DFT results

- TaRuP [F-43m]: PET-OMat-S (machine-learned potential) lowest optical phonon frequency at Γ (imaginary shown as negative) 210.8 1/cm, mean phonon thermal conductivity κ_ph at a temperature of 300 K 29.44 W m-1 K-1, lattice thermal conductivity (κ_xx + κ_yy + κ_zz)/3 at room temperature with one isotope per element 30.05 W m-1 K-1
- BiGaSe2Te [P2_1/m], at 3 gigapascals: r2SCAN+D3(BJ) lowest optical phonon frequency at Γ (imaginary shown as negative) -47.76 1/cm
- K2YO6I [Fm-3m], +1% biaxial strain in the (001) plane: rVV10 lowest optical phonon frequency at Γ (imaginary shown as negative) 77.34 1/cm
- ordered In0.4Ga0.6As0.2Sb0.8 [R3m]: PBEsol lowest optical phonon frequency at Γ (imaginary shown as negative) 28.15 1/cm
- Cd3SnTe4 [R-3m]: MACE-MPA-0 (machine-learned potential) lowest optical phonon frequency at Γ (imaginary shown as negative) 13.09 1/cm
- ordered In0.2Al0.8Sb0.6As0.4 [R3m], constrained to the GaAl4Sb3As2 lattice: PBEsol lowest optical phonon frequency at Γ (imaginary shown as negative) 33.26 1/cm
- PdAu7 [Fm-3m]: r2SCAN lowest optical phonon frequency at Γ (imaginary shown as negative) 56.52 1/cm
- PtAu5 [Cmmm], (100) plane strained biaxially by -1.2%: HSE06 lowest optical phonon frequency at Γ (imaginary shown as negative) 66.62 1/cm